Computed values

Calculations on a neutral O vacancy in CaC2-type BaO2 (O-rich limit) with r²SCAN yield an unrelaxed E_form of 1.27 eV and a ΔM_tot of 0.0 μB.

Calculations on a P atom occupying a Si lattice site in La3CuSiS7 (No. 173) with r2SCAN with HSE06 band edges yield a charge-state transition level (+/-) referenced to the VBM of 2.06 eV and a charge-state transition level (+/-) under the CBM of 0.61 eV.

Calculations on La3Co (No. 62) with r²SCAN yield a Vzz(Co) of 10.8 ×10²¹ V/m², an absolute value of the nuclear quadrupole coupling constant of cobalt of 109 MHz and a highest pure quadrupole resonance frequency of cobalt of 23.4 MHz.

With r²SCAN, we obtain for AgNi3O2F6 (No. 164) a Curie-Weiss temperature θCW of 34 K.

With r²SCAN, we obtain for YAgW2O8 (No. 12) an energy above the convex hull of 0.0 meV per atom, a cohesive energy of the solid of 6.28 eV/atom, a density of 7.55 g/cm³ and a ΔHf (incl. SOC) of -2.462 eV/atom.

With HSE06, we obtain for CuInSnTe4 (No. 82) an atomic volume of 33.2 Å³ per atom.

Calculations on P4mm BaTiO3(100) on Pm-3m BaSnO3(110), fit 3 with r2SCAN+rVV10 with HSE06 band edges yield a hole barrier from BaTiO3 into BaSnO3 of 0.478 eV and an electron barrier from BaSnO3 into BaTiO3 of 1.18 eV.

Calculations on cubic Ca(100) on hexagonal WS2(0001) with r2SCAN+rVV10 (remark: this method failed a lab check: work of separation) yield a work of separation W_sep of 0.996 J/m2.

Calculations on BaAgAu10 (No. 47) with r²SCAN yield an ε″ (interband, 0.5 eV) of 108, an ε″ (interband, 0.75 eV) of 39, an ε″ (interband, 1 eV) of 22, an ε″ (interband, 1.25 eV) of 15, an ε″ (interband, 1.5 eV) of 14 and an ε″ (interband, 2 eV) of 12.

Calculations on Ba3Sr3As2P4 (No. 189) with r2SCAN+rVV10 yield a B/G of 1.81, a longitudinal speed of sound of 4.27 km/s, a shear sound velocity of 2.41 km/s, a mean sound velocity vm of 2.68 km/s, a T_Debye of 253 K and a minimum phonon thermal conductivity of 0.51 W/m·K.

Calculations on the interface between Ti3Cu4 and 3C-SiC(001) with r²SCAN yield an interfacial energy σ of 0.41 J/m2.

Calculations on the NiCr2O7 (100) surface (No. 205) with r2SCAN+U yield an energy of adsorption of H2O at a metal or metalloid ion site of -0.92 eV, an energy of adsorption of NH3 at a metal or metalloid ion site of -1.36 eV and a cation-site adsorption energy of H2O relative to that of NH3 of 0.44 eV.